Calculations on CeMg2Si2 (space group P4/mmm) with r2SCAN yield a colour CIELAB (L*) of 76, a colour CIELAB (a*) of -3, a colour CIELAB (b*) of -1 and a colour CIELAB (C*) of 3.
With r2SCAN, we obtain for HfSb (space group P63/mmc) a plasma frequency of 3.60 eV, a rms Fermi velocity of 4.83 ×10⁵ m/s, a resistivity times mean free path of 19.6 ×10⁻¹⁶ Ω m², a lowest plasma frequency of 2.56 eV, a highest plasma frequency of 5.08 eV and a resistivity times mean free path along best axis of 10.7 ×10⁻¹⁶ Ω m².